Simulation summary

HSE06 predicts that electrons in the conduction band of BaTi<sub>5</sub>O<sub>11</sub> in P2<sub>1</sub>/c has a highest power factor normalised by the relaxation time at room temperature of 5.4 ×10¹⁰ W/(m K² s), a highest power factor normalised by the relaxation time at 600 K of 8.7 ×10¹⁰ W/(m K² s) and a highest power factor normalised by the relaxation time at 900 K of 9.6 ×10¹⁰ W/(m K² s).
HSE06 + SOC gives free holes in Ag<sub>5</sub>(PO<sub>4</sub>)Se in P4/nmm a peak thermoelectric power factor per relaxation time at room temperature for a thermopower magnitude of 100 μV/K or more of 15 ×10¹⁰ W/(m K² s).
HSE06 + SOC predicts that electrons in InSnTe in R-3m has a highest power factor normalised by the relaxation time at room temperature of 8.6 ×10¹⁰ W/(m K² s), a highest power factor normalised by the relaxation time at 600 K of 25 ×10¹⁰ W/(m K² s) and a highest power factor normalised by the relaxation time at 900 K of 43 ×10¹⁰ W/(m K² s).
HSE06 + SOC predicts that electrons in Ba2GeTe2Se2 in P21/m has a highest power factor normalised by the relaxation time at room temperature of 8.7 ×10¹⁰ W/(m K² s), a highest power factor normalised by the relaxation time at 600 K of 17 ×10¹⁰ W/(m K² s) and a highest power factor normalised by the relaxation time at 900 K of 26 ×10¹⁰ W/(m K² s).
HSE06 + SOC predicts that free holes in cubic Cu<sub>3</sub>N has a peak thermoelectric power factor per relaxation time at room temperature for a thermopower magnitude of 100 μV/K or more of 11 ×10¹⁰ W/(m K² s).
r2SCAN + SOC predicts that holes in Zr2SeS3 in Pmn21 (remark: The undoped crystal's own electrons and holes change the coefficient by 10 μV/K or more up to 10¹⁸ per cm³ at 900 K, and the second set's often at heavier doping and lower temperature too. Those values hang on the gap, and on giving electrons and holes the same relaxation time. r2SCAN usually makes a gap too narrow. HSE06 gives these bands a gap of 1.45 eV) has a highest power factor normalised by the relaxation time at room temperature of 11 ×10¹⁰ W/(m K² s), a highest power factor normalised by the relaxation time at 600 K of 29 ×10¹⁰ W/(m K² s) and a highest power factor normalised by the relaxation time at 900 K of 46 ×10¹⁰ W/(m K² s).
HSE06 + SOC predicts that holes in BeAs2 in C2/c has a peak thermoelectric power factor per relaxation time at room temperature for a thermopower magnitude of 100 μV/K or more of 4.5 ×10¹⁰ W/(m K² s) and a peak thermoelectric power factor per relaxation time at 600 K for a thermopower magnitude of 100 μV/K or more of 28 ×10¹⁰ W/(m K² s).
r2SCAN + SOC predicts that electrons in AgCd2AlSe4 in I-42m has a highest power factor normalised by the relaxation time at room temperature of 1.5 ×10¹⁰ W/(m K² s), a highest power factor normalised by the relaxation time at 600 K of 4.0 ×10¹⁰ W/(m K² s) and a highest power factor normalised by the relaxation time at 900 K of 7.2 ×10¹⁰ W/(m K² s).
r2SCAN + SOC predicts that electrons in SrGeV2O8 in C2/c has a highest power factor normalised by the relaxation time at room temperature of 16 ×10¹⁰ W/(m K² s), a highest power factor normalised by the relaxation time at 600 K of 22 ×10¹⁰ W/(m K² s) and a highest power factor normalised by the relaxation time at 900 K of 22 ×10¹⁰ W/(m K² s).
r2SCAN + SOC gives holes in Cs2NaErF6 in Fm-3m (remark: The holes are so heavy that they may hop rather than move in bands, which the calculation assumes) a highest power factor normalised by the relaxation time at room temperature of 15 ×10¹⁰ W/(m K² s), a highest power factor normalised by the relaxation time at 600 K of 17 ×10¹⁰ W/(m K² s) and a highest power factor normalised by the relaxation time at 900 K of 16 ×10¹⁰ W/(m K² s).
r2SCAN + SOC gives electrons in the conduction band of Bi<sub>2</sub>O<sub>2</sub>Se in I4/mmm (remark: The undoped crystal's own electrons and holes change the coefficient by 10 μV/K or more up to 10¹⁸ per cm³ at 600 K and up to 10¹⁹ at 900 K, and the second set's often at heavier doping and lower temperature too. Those values hang on the gap, and on giving electrons and holes the same relaxation time. r2SCAN usually makes a gap too narrow. HSE06 gives these bands a gap of 0.82 eV) a peak thermoelectric power factor per relaxation time at room temperature for a thermopower magnitude of 100 μV/K or more of 2.2 ×10¹⁰ W/(m K² s), a peak thermoelectric power factor per relaxation time at 600 K for a thermopower magnitude of 100 μV/K or more of 11 ×10¹⁰ W/(m K² s) and a peak thermoelectric power factor per relaxation time at 900 K for a thermopower magnitude of 100 μV/K or more of 30 ×10¹⁰ W/(m K² s).
HSE06 + SOC predicts that electrons in the conduction band of rhombohedral CsGeBr<sub>3</sub> in R3m has a peak thermoelectric power factor per relaxation time at room temperature for a thermopower magnitude of 100 μV/K or more of 3.9 ×10¹⁰ W/(m K² s) and a peak thermoelectric power factor per relaxation time at 600 K for a thermopower magnitude of 100 μV/K or more of 36 ×10¹⁰ W/(m K² s).
r2SCAN + SOC predicts that free holes in Ba<sub>4</sub>AsPO in Cmcm (remark: The undoped crystal's own electrons and holes change the coefficient by 10 μV/K or more up to 10¹⁸ per cm³ at 900 K, and the second set's often at heavier doping and lower temperature too. Those values hang on the gap, and on giving electrons and holes the same relaxation time. r2SCAN usually makes a gap too narrow. HSE06 gives these bands a gap of 1.19 eV) has a highest power factor normalised by the relaxation time at room temperature of 12 ×10¹⁰ W/(m K² s) and a highest power factor normalised by the relaxation time at 600 K of 25 ×10¹⁰ W/(m K² s).
HSE06 + SOC predicts that holes in C10H10LiNO3 in C2 (remark: The holes are so heavy that they may hop rather than move in bands, which the calculation assumes) has a highest power factor normalised by the relaxation time at room temperature of 2.6 ×10¹⁰ W/(m K² s), a highest power factor normalised by the relaxation time at 600 K of 2.9 ×10¹⁰ W/(m K² s) and a highest power factor normalised by the relaxation time at 900 K of 2.6 ×10¹⁰ W/(m K² s).
r2SCAN + SOC predicts that free holes in BaAuSeF in Cmme has a peak thermoelectric power factor per relaxation time at 600 K for a thermopower magnitude of 100 μV/K or more of 10 ×10¹⁰ W/(m K² s) and a peak thermoelectric power factor per relaxation time at 900 K for a thermopower magnitude of 100 μV/K or more of 20 ×10¹⁰ W/(m K² s).
r2SCAN + SOC predicts that holes in SrCaZnSb2 in Cmc21 (remark: The undoped crystal's own electrons and holes change the coefficient by 10 μV/K or more up to 10¹⁹ per cm³ at 600 K and up to 10¹⁹ at 900 K, and the second set's often at heavier doping and lower temperature too. Those values, of which some even have their sign reversed, hang on the gap, and on giving electrons and holes the same relaxation time. r2SCAN usually makes a gap too narrow. HSE06 gives these bands a gap of 0.42 eV) has a highest power factor normalised by the relaxation time at room temperature of 2.9 ×10¹⁰ W/(m K² s), a highest power factor normalised by the relaxation time at 600 K of 9.6 ×10¹⁰ W/(m K² s) and a highest power factor normalised by the relaxation time at 900 K of 17 ×10¹⁰ W/(m K² s).